Simulation summary

PBEsol+DMFT predicts that Nb₆Al₇ [R-3m] has a γ of 25.60 mJ/(mol K²).
PBEsol+DMFT predicts that Mo₂WNi₃P₃ [Amm2] has a γ of 21.222 mJ/(mol K²).
PBEsol+DMFT gives antiperovskite Co₃MgC [Pm-3m] a γ of 21.385 mJ/(mol K²).
r²SCAN predicts that Sr5V3O13 [P63/m] has a volume V at T = 300 K of 15.75 Å³/atom, a ρ(300 K) of 4.01 g/cm³, a bulk modulus without zero-point or thermal effects of 73 GPa, a bulk modulus at 0 K of 71 GPa, a bulk modulus at 300 K of 68 GPa and an isobaric heat capacity at 300 K of 414 J/(mol K).
r²SCAN+rVV10 gives AgF₂ [Pbcn] a S_vib(50 K) of 9.9 J/(mol K), a S_vib(100 K) of 29.1 J/(mol K), a S_vib(200 K) of 63.3 J/(mol K), a S_vib(298 K) of 88.5 J/(mol K), a S_vib(600 K) of 137.7 J/(mol K) and a S_vib(1000 K) of 175.2 J/(mol K).
r²SCAN predicts that Pd₈Ga₂S [C2/m] has an E_hull of 34 meV/atom, a crystal binding energy relative to isolated atoms of 4.19 eV per atom, a Fermi-level density of states of 0.39 per eV per atom, an unrenormalized Sommerfeld coefficient γ0 of 10.0 mJ/(mol K²) and a density ρ of 10.34 g/cm³.
r²SCAN predicts that Sc₄Pd₂Ga [R-3m] has an E_hull of 102 meV/atom, a crystal binding energy relative to isolated atoms of 4.54 eV per atom, a Fermi-level density of states of 0.86 per eV per atom, an unrenormalized Sommerfeld coefficient γ0 of 14.21 mJ/(mol K²) and a density ρ of 5.51 g/cm³.
r²SCAN predicts that WRh₂Ir [Amm2] has an E_hull of 0.0 meV/atom, a crystal binding energy relative to isolated atoms of 6.81 eV per atom, a Fermi-level density of states of 0.71 per eV per atom, an unrenormalized Sommerfeld coefficient γ0 of 6.64 mJ/(mol K²), a density ρ of 17.04 g/cm³ and an E_form (SOC) of -0.315 eV per atom.
r²SCAN+rVV10 predicts that Tl3Cr2SbSe6 [C2/m] has an E_hull of 20 meV/atom, a crystal binding energy relative to isolated atoms of 3.39 eV per atom, a Fermi-level density of states of 0.08 per eV per atom, an unrenormalized Sommerfeld coefficient γ0 of 2.3 mJ/(mol K²), a density ρ of 7.37 g/cm³ and an E_form (SOC) of -0.557 eV per atom.
r²SCAN predicts that Sc₆Ge₂AsSe₃ [C2/m] has an E_hull of 0.0 meV/atom, a crystal binding energy relative to isolated atoms of 5.08 eV per atom, a Fermi-level density of states of 0.20 per eV per atom, an unrenormalized Sommerfeld coefficient γ0 of 5.6 mJ/(mol K²) and a density ρ of 4.84 g/cm³.
PBEsol+DMFT predicts that Co₃P [I-4] has a γ of 40.76 mJ/(mol K²).
r²SCAN predicts that YNi4Cu [Cmmm] has an E_hull of 13 meV/atom, a crystal binding energy relative to isolated atoms of 4.70 eV per atom, a Fermi-level density of states of 0.78 per eV per atom, an unrenormalized Sommerfeld coefficient γ0 of 11.10 mJ/(mol K²) and a density ρ of 7.97 g/cm³.